Simulation summary

| Crystal | Space group | Theory | Remark | Total magnetic moment [μB per formula unit] |
|---|---|---|---|---|
| Cs5U2S4ICl8 | Immm, orthorhombic | r²SCAN+rVV10 | - | 0.00 |
| Li5Mn3Si2O10 | P1, triclinic | r²SCAN | another spin order may be lower | 4.0 |
| Cs2TeF6 | Fm-3m, cubic | r²SCAN | - | 0.00 |
| CuNbMoS4 | Pm | r²SCAN | - | 0.00 |
| Mn3Co3Ga2 | R-3m, rhombohedral | GGA-PBE | doubtful; another spin order may be lower | 2.51 |
| MoPI | P-6m2, hexagonal | optB88-vdW | another spin order may be lower | 0.96 |
| CrSeBr | F-43m, cubic | r²SCAN+rVV10 | - | 0.00 |
| Sr3Sn2O7 | Cmc21, orthorhombic | HSE | - | 0.00 |